Calculated properties

With r2SCAN+rVV10, we obtain for the (010) C<sub>14</sub>H<sub>16</sub>CuN<sub>6</sub>S<sub>2</sub> surface [Cmc2<sub>1</sub>] (N termination above 2 H, from the bulk band edges) a valence band maximum below the vacuum level of 5.80 eV.
Calculations on Ni<sub>3</sub>Co<sub>3</sub>Ti<sub>2</sub> [Pmmm] with r2SCAN yield a density of states at the Fermi energy of 0.32 per eV per atom.
With r2SCAN+rVV10 shifted to the HSE06 gap, we obtain for AgSCl [Cm] a refractive index extrapolated to infinite wavelength of 3.11, a high-frequency dielectric constant ε<sub>∞</sub> of 9.67, a refractive index at 589 nm of 2.74, a double refraction at long wavelengths of 0.830, a Δn(589 nm) of 1.659 and a direct absorption edge (α = 1 μm⁻¹) of 1.18 eV.
With r2SCAN, we obtain for CuRb<sub>3</sub>F<sub>6</sub> [I4/m] a ΔE<sub>f</sub> of -2.55 eV per atom.
With r2SCAN+rVV10, we obtain for delafossite CeKS<sub>2</sub> an average vibrational frequency of the potassium atoms of 124 cm^-1, an average vibrational frequency of the cerium atoms of 114 cm^-1 and an average vibrational frequency of the sulfur atoms of 202 cm^-1.
With r2SCAN+rVV10, we obtain for C11H8Cl2N2OS [P-1] a ΔE<sub>hull</sub> of 299 meV per atom, an atomisation energy per atom of 4.99 eV per atom and a density of 1.67 g/cm3.
With r2SCAN, we obtain for MoAgNaO<sub>4</sub> [Pnma] a single-crystal elastic constant C44 of 15.9 GPa, a single-crystal elastic constant C55 of 21.3 GPa and a single-crystal elastic constant C66 of 16.4 GPa.
With r2SCAN and r2SCAN+rVV10, we obtain for ordered Cd<sub>0.75</sub>Zn<sub>0.25</sub>Te [I-42m] a maximum Pockels coefficient r<sub>max</sub> of 5.87 pm/V, a maximum electro-optic figure of merit n³r of 123 pm/V and a maximum electro-optic figure of merit n³r/ε (ε along the field) of 11.7 pm/V.
With r2SCAN+U, we obtain for Ca2CrNbO6 [Fm-3m] a ΔE<sub>hull</sub> of 82 meV per atom and a density of 4.52 g/cm3.
Calculations on SrPt [Cmcm] with r2SCAN yield a σ<sub>abs</sub>/V for a small spherical nanoparticle in water at λ = 400–700 nm of 14 μm²/μm³ and a σ<sub>abs</sub>/V for a small spherical nanoparticle in water at λ = 700–1350 nm of 5.7 μm²/μm³.
Calculations on TaNb2Ge6 [C222] with r2SCAN yield a shear modulus of elasticity of 117 GPa, a modulus of elasticity of 282 GPa, a Poisson ratio of 0.20, a density of 9.19 g/cm3, a hydrostatic bulk modulus of 156 GPa and an elastic anisotropy (universal index) of 0.10.
With r2SCAN, we obtain for Ba3Cu2In9 [Immm] a spectral width of the indefinite-permittivity range of 0.00 eV and a mean interband ε″ (800–2500 nm) of 45.
With PBEsol, we obtain for InLiRb<sub>2</sub>F<sub>6</sub> [Fm-3m] a minimum optical phonon frequency ω<sub>min</sub> at the Γ point (imaginary modes negative) of 87.00 cm^-1, a mean electronic dielectric constant ε<sub>∞</sub> of 2.321, a zero-frequency electronic refractive index (directional average) of 1.523 and a Δn (n<sub>e</sub> − n<sub>o</sub>) of 0.000.
Calculations on Ba6Pt2NBr3 [C2/m] with r2SCAN+rVV10 yield a main component V<sub>zz</sub> of the EFG tensor at N of 0.60 ×10²¹ V/m², an electric field gradient asymmetry η at the nitrogen nucleus of 0.06, a N quadrupolar coupling constant C<sub>Q</sub> (absolute value) of 0.295 MHz and a highest nuclear quadrupole resonance frequency of nitrogen of 0.226 MHz.
Calculations on AlRuMg [Pmmm] with PBEsol yield a minimum optical phonon frequency ω<sub>min</sub> at the Γ point (imaginary modes negative) of 158.1 cm^-1.
With r2SCAN, we obtain for In<sub>2</sub>Ag<sub>7</sub>Mg<sub>3</sub> [I4/mmm] an average partial charge on magnesium by Bader partitioning of 1.58 e, an average partial charge on silver by Bader partitioning of -0.69 e and an average partial charge on indium by Bader partitioning of 0.05 e.
Calculations on KAs<sub>2</sub> [C2/m] with r2SCAN+D3(BJ)-ATM (remark: doubtful: it includes the strain energy of another functional's geometry) yield a ΔE<sub>f</sub> of -0.46 eV per atom. In the lab, KAs2 (phase not stated) shows a formation enthalpy of -127.2 kJ/mol (298 K).
With r2SCAN+rVV10, we obtain for a-Sb-Se (44 at.% Se, balance Sb) (remark: a learned potential made the glass; this method failed its lab check; its conductivities tend to be low) an Allen–Feldman κ at 100 K of 0.155 W m⁻¹ K⁻¹, an Allen–Feldman κ at 150 K of 0.164 W m⁻¹ K⁻¹, an Allen–Feldman κ at 200 K of 0.167 W m⁻¹ K⁻¹, an Allen–Feldman κ at 250 K of 0.169 W m⁻¹ K⁻¹, an Allen–Feldman κ at 400 K of 0.171 W m⁻¹ K⁻¹ and an Allen–Feldman κ at 500 K of 0.171 W m⁻¹ K⁻¹.
With r2SCAN, we obtain for ZnAg<sub>3</sub>Mg<sub>2</sub>Sc<sub>2</sub> [P-4m2] a single-crystal elastic constant C11 of 136 GPa, a single-crystal elastic constant C12 of 33.7 GPa, a single-crystal elastic constant C13 of 67.2 GPa, a single-crystal elastic constant C33 of 102 GPa, a single-crystal elastic constant C44 of 53.1 GPa and a single-crystal elastic constant C66 of 18.0 GPa.
Calculations on the (100) SnSc<sub>2</sub>Te<sub>4</sub> surface [Pnma] with r2SCAN yield a valence band maximum below the vacuum level of 5.06 eV.
With r2SCAN, we obtain for RhNi<sub>3</sub> [C2/m] a Rh magnetic moment of 0.79 μB.
With HSE06, we obtain for SnCdGe<sub>2</sub>As<sub>4</sub> [I-4] a ΔE<sub>f</sub> of 0.05 eV per atom.
Calculations on ordered Sr<sub>0.5</sub>Ca<sub>0.5</sub>TiN<sub>2</sub> [P4mm] (300 K) with r2SCAN yield a phonon thermal conductivity in the a direction inside one 100 nm grain of 4.8 W m⁻¹ K⁻¹, a lattice thermal conductivity κ<sub>L</sub> of an individual 100 nm crystallite along the b axis of 4.8 W m⁻¹ K⁻¹ and a grain-interior phonon thermal conductivity parallel to c at 100 nm grain size of 2.7 W m⁻¹ K⁻¹.
With HSE06, we obtain for ordered Zr<sub>0.5</sub>Ti<sub>0.5</sub>TaSi [Cm] a DOS near E<sub>F</sub> (about ±0.2 eV) of 0.469 states/eV per atom.